crystal  symmetry  theory  mean distance between the iridium site and the 14 closest atoms [angstrom]
Mo₃Ir  P2/m  r2SCAN meta-GGA  2.880